First-principles data

Within hybrid DFT (HSE06), interstitial Pt (Pt$_\text{i}$) diffusion in corundum alumina (charge state +2, unpaired electrons: 2) (remark: If the spin changes on the way, to 0 unpaired electrons, the barrier in r2SCAN could be as low as 1.50 eV; If the spin changes on the way, to 0 unpaired electrons, the barrier in HSE06 could be as low as 1.47 eV; this method missed its lab check) is found to have a migration energy for three-dimensional diffusion of 2.62 eV. Within CCSD(T) embedded in RPA+, interstitial Ca (Ca$_\text{i}$) diffusion in zincblende boron arsenide (charge state +2) (remark: The region's orbitals weren't clearly set apart from the rest in both structures, so the two regions may not be alike; this method missed its lab check) is found to have a migration energy for three-dimensional diffusion of 2.40 eV.